DFT results

crystal  symmetry  method  result
Fe1 Ir1 Rh1  P3m1, No. 156  r²SCAN  interband ε2 (3 eV) 18; interband ε2 (5 eV) 6.1
Ag1 Au3 Ca2 Sn4  P-4m2, No. 115  r²SCAN  interband ε2 (3 eV) 14; interband ε2 (5 eV) 5.9
Au1 Cu1 In1 Ti1  F-43m, No. 216  r²SCAN  interband ε2 (0.5 eV) 29; interband ε2 (0.75 eV) 27; interband ε2 (1 eV) 23; interband ε2 (1.25 eV) 22; interband ε2 (1.5 eV) 17; interband ε2 (2 eV) 13
Au1 Pd4 Zn5  P4/mmm, No. 123  r²SCAN  interband ε2 (3 eV) 7.1; interband ε2 (5 eV) 5.9
As1 Ba1 O6 Pt1  P312, No. 149  r²SCAN  interband ε2 (3 eV) 1.0; interband ε2 (5 eV) 5.3
CuZn2Ga6  R3  r²SCAN  interband ε2 (3 eV) 7.8; interband ε2 (5 eV) 2.6
Au2 Ba1 Bi2 Sr1  P-3m1, No. 164  r2SCAN+rVV10  interband ε2 (3 eV) 10; interband ε2 (5 eV) 6.4
Ag2 Al2 Zn3  C2/m, No. 12  r²SCAN  interband ε2 (3 eV) 10; interband ε2 (5 eV) 2.6
Ca2 Ga1 Si3  Imm2, No. 44  r²SCAN  interband ε2 (0.5 eV) 33; interband ε2 (0.75 eV) 30; interband ε2 (1 eV) 26; interband ε2 (1.25 eV) 21; interband ε2 (1.5 eV) 17; interband ε2 (2 eV) 9.8
LaPdAl4Ge2  R-3m  r²SCAN  interband ε2 (0.5 eV) 23; interband ε2 (0.75 eV) 28; interband ε2 (1 eV) 17; interband ε2 (1.25 eV) 16; interband ε2 (1.5 eV) 13; interband ε2 (2 eV) 26
NbAu  Cmme  r²SCAN  interband ε2 (0.5 eV) 47; interband ε2 (0.75 eV) 38; interband ε2 (1 eV) 35; interband ε2 (1.25 eV) 36; interband ε2 (1.5 eV) 30; interband ε2 (2 eV) 21
Mn1 Ni1 P4  P2/m, No. 10  r²SCAN  interband ε2 (0.5 eV) 0.48; interband ε2 (0.75 eV) 5.4; interband ε2 (1 eV) 9.8; interband ε2 (1.25 eV) 15; interband ε2 (1.5 eV) 24; interband ε2 (2 eV) 25
As2 Ba1 Cu2 Sr1  P-3m1, No. 164  r²SCAN  interband ε2 (0.5 eV) 0.18; interband ε2 (0.75 eV) 0.18; interband ε2 (1 eV) 0.22; interband ε2 (1.25 eV) 1.2; interband ε2 (1.5 eV) 5.9; interband ε2 (2 eV) 13
Mg3Al  P63/mmc  r²SCAN  interband ε2 (3 eV) 5.0; interband ε2 (5 eV) 0.81
TaW4Si10  I4/mmm  r²SCAN  interband ε2 (3 eV) 22; interband ε2 (5 eV) 24
Ca5YMg6  Immm  r²SCAN  interband ε2 (0.5 eV) 44; interband ε2 (0.75 eV) 20; interband ε2 (1 eV) 16; interband ε2 (1.25 eV) 12; interband ε2 (1.5 eV) 9.4; interband ε2 (2 eV) 9.7
Mg4 Zn3  R-3, No. 148  r²SCAN  interband ε2 (0.5 eV) 137; interband ε2 (0.75 eV) 109; interband ε2 (1 eV) 75; interband ε2 (1.25 eV) 34; interband ε2 (1.5 eV) 19; interband ε2 (2 eV) 18
Ag1 Au2 Y1 Zn2  P-3m1, No. 164  r²SCAN  interband ε2 (0.5 eV) 65; interband ε2 (0.75 eV) 58; interband ε2 (1 eV) 34; interband ε2 (1.25 eV) 25; interband ε2 (1.5 eV) 19; interband ε2 (2 eV) 17
La1 Nb1 Ru2 Ta1  I-4m2, No. 119  r²SCAN  interband ε2 (0.5 eV) 50; interband ε2 (0.75 eV) 33; interband ε2 (1 eV) 28; interband ε2 (1.25 eV) 22; interband ε2 (1.5 eV) 25; interband ε2 (2 eV) 22
Co1 Ir1 Sc1  Imma, No. 74  r²SCAN  interband ε2 (0.5 eV) 69; interband ε2 (0.75 eV) 55; interband ε2 (1 eV) 44; interband ε2 (1.25 eV) 35; interband ε2 (1.5 eV) 35; interband ε2 (2 eV) 27
C1 O1 Sc2  R-3m, No. 166  r²SCAN  interband ε2 (0.5 eV) 1.9; interband ε2 (0.75 eV) 7.0; interband ε2 (1 eV) 6.6; interband ε2 (1.25 eV) 7.8; interband ε2 (1.5 eV) 7.7; interband ε2 (2 eV) 7.5
Nb3 V1 W4  P4/mmm, No. 123  r²SCAN  interband ε2 (0.5 eV) 49; interband ε2 (0.75 eV) 29; interband ε2 (1 eV) 26; interband ε2 (1.25 eV) 25; interband ε2 (1.5 eV) 26; interband ε2 (2 eV) 21
Ag2 In1 Zn1  P4/mmm, No. 123  r²SCAN  interband ε2 (3 eV) 6.7; interband ε2 (5 eV) 2.1
Lu1 Pt2 Si2  I4/mmm, No. 139  r²SCAN  interband ε2 (0.5 eV) 36; interband ε2 (0.75 eV) 39; interband ε2 (1 eV) 28; interband ε2 (1.25 eV) 23; interband ε2 (1.5 eV) 19; interband ε2 (2 eV) 13